1. SrPd2GeP (I4mm), Li substituting for Pd, 1 in 10: hybrid DFT (HSE06) DOS within ~0.4 eV of EF 0.323 states/eV per atom
2. Sr4Cu4Sc3AlN4 (I4mm, No. 107): BLYP DOS within ~0.4 eV of EF 0.293 states/eV per atom
3. AuAl (Cmcm, No. 63): TM DOS within ~0.4 eV of EF 0.257 states/eV per atom
4. Ta3Nb3B8 (P-1, No. 2): rev-vdW-DF2 DOS within ~0.4 eV of EF 0.290 states/eV per atom
5. Hf2ZrTi3N6 (C2/m, No. 12): DFT-LDA DOS within ~0.4 eV of EF 0.373 states/eV per atom
6. ZrTiPt2Si4 (Amm2, No. 38), superlattice with 1/1 periodicity: hybrid DFT (HSE06) DOS within ~0.4 eV of EF 0.212 states/eV per atom
7. Ca3Pt7Zn2 (C2/m, No. 12): rev-vdW-DF2 DOS within ~0.4 eV of EF 0.512 states/eV per atom
8. Ti2PdAl8 (P4/mmm, No. 123), V_Al^{×} center (site 1 of 3), 44-atom host supercell: hybrid DFT (HSE06) DOS within ~0.4 eV of EF 0.353 states/eV per atom
9. K2RhF6 (P-3m1, No. 164): OFR2 DOS within ~0.4 eV of EF 0.529 states/eV per atom, spin polarization near the Fermi level -61.27 %, max. atomic spin moment ms 0.670 μB
10. CTiV (P-3m1), 4 + 4 superlattice: TM (remark: doubtful: the cell isn't fully relaxed) DOS within ~0.4 eV of EF 0.764 states/eV per atom
11. NiPt3Al8 (Pm-3m, No. 221): HISS DOS within ~0.4 eV of EF 0.332 states/eV per atom, highest zone-center phonon frequency of the computed cell 335.7 1/cm, mixing energy relative to PtAl2 and NiAl2 in the Fm-3m structure 5.674 meV per atom
12. Ti4Zr4BiSb3 (Amm2, No. 38): DFT (PBEsol) DOS within ~0.4 eV of EF 0.933 states/eV per atom, highest zone-center phonon frequency of the computed cell 264.6 1/cm
13. SrRu2GeP (I4mm, No. 107): DFT (r2SCAN) DOS within ~0.4 eV of EF 0.429 states/eV per atom
14. Sr2Ir4InSb3 (C222): hybrid DFT (HSE06) DOS within ~0.4 eV of EF 0.400 states/eV per atom
15. Fe2Ni9Pb (P4/mmm), on the lattice of Fe2Ni9Ge: r2SCAN+rVV10 DOS within ~0.4 eV of EF 0.544 states/eV per atom, spin polarization near the Fermi level -45.58 %, max. atomic spin moment ms 3.158 μB
16. CrRuIr6 (P4/mmm), Ag substituting for Ir (site 1 of 2), 1 in 24: DFT (PBEsol) DOS within ~0.4 eV of EF 0.960 states/eV per atom, spin polarization near the Fermi level 4.22 %, total spin moment ms of the cell 4.612 μB, max. atomic spin moment ms 1.581 μB
17. Hf3AlN (Cmcm, No. 63), W_Hf center (15-fold site), substituted fraction x = 1/18: DFT (PBEsol) DOS within ~0.4 eV of EF 0.472 states/eV per atom
18. Sr2Pt4Ga3As (C222), neutral Ga vacancy (5-fold site), 30-atom cell: DFT (r2SCAN) DOS within ~0.4 eV of EF 0.335 states/eV per atom
19. tetragonal Fe2B, Pb_Fe center, substituted fraction x = 1/16: DFT (r2SCAN) DOS within ~0.4 eV of EF 0.499 states/eV per atom, spin polarization near the Fermi level -42.56 %, total spin moment ms of the cell 33.82 μB, max. atomic spin moment ms 2.612 μB
20. Zr5ScRu2Pt4 (I4mm, No. 107): DFT (r2SCAN) DOS within ~0.4 eV of EF 0.647 states/eV per atom, highest zone-center phonon frequency of the computed cell 257.6 1/cm, mixing energy relative to Sc3RuPt2 and Zr3RuPt2 in the P4/mmm structure -2.029 meV per atom
21. Bi2Pd (Pa-3, No. 205): hybrid DFT (HSE06) DOS within ~0.4 eV of EF 0.370 states/eV per atom
22. NbSn2S4Se2 (C2/m, No. 12): rev-vdW-DF2 DOS within ~0.4 eV of EF 0.351 states/eV per atom
23. Pd2Ni (I4/mmm), no spin: rVV10 DOS within ~0.4 eV of EF 2.173 states/eV per atom, total energy minus that of the run with ferromagnetic starting moments 114.3 meV per Ni atom
24. Ni3AuO (Pm-3m, No. 221), Cl_O center, substituted fraction x = 1/7: HISS DOS within ~0.4 eV of EF 0.330 states/eV per atom
25. GeSn11 (P31m, No. 157): hybrid DFT (HSE06) DOS within ~0.4 eV of EF 0.033 states/eV per atom
26. CaCdMn8As4 (P2/m): hybrid DFT (HSE06) DOS within ~0.4 eV of EF 0.248 states/eV per atom, spin polarization near the Fermi level -26.96 %, max. atomic spin moment ms 4.184 μB
27. G-phase MnAl12, +1.5% [111] uniaxial strain, lateral dimensions fixed: MS-PBEl DOS within ~0.4 eV of EF 0.279 states/eV per atom
28. Sc5SiSe4 (I4/m, No. 87): AM05 DOS within ~0.4 eV of EF 0.484 states/eV per atom
29. Fe3Co2Pd4Ni3 (Pmm2, No. 25): DFT (PBEsol) DOS within ~0.4 eV of EF 0.808 states/eV per atom, spin polarization near the Fermi level -55.68 %, max. atomic spin moment ms 3.083 μB
30. Hf4Cr2CN5 (P-3m1), neutral C interstitial, 48-atom cell: optB86b-vdW (remark: doubtful) DOS within ~0.4 eV of EF 0.335 states/eV per atom, spin polarization near the Fermi level -8.98 %, total spin moment ms of the cell 13.56 μB, max. atomic spin moment ms 2.288 μB
31. VCr2AlB4 (Pmmm, No. 47): HISS DOS within ~0.4 eV of EF 0.212 states/eV per atom
32. TaRuCoPt (Pmmm, No. 47): DFT (PBEsol) DOS within ~0.4 eV of EF 0.781 states/eV per atom